At the r2SCAN level, Cr2BeB2 (P4/mbm) shows a shortest B–B bond length of 1.74 angstrom, a minimum beryllium–boron bond distance d_min of 2.12 angstrom and a minimum chromium–boron bond distance d_min of 2.13 angstrom.
According to r2SCAN, tetragonal FeCoIr2Be2Si2 (P-4m2) has a minimum iron–beryllium bond distance d_min of 2.39 angstrom, a minimum iron–silicon bond distance d_min of 2.39 angstrom, a minimum iridium–beryllium bond distance d_min of 2.39 angstrom, a minimum iridium–silicon bond distance d_min of 2.39 angstrom and a minimum cobalt–silicon bond distance d_min of 2.42 angstrom.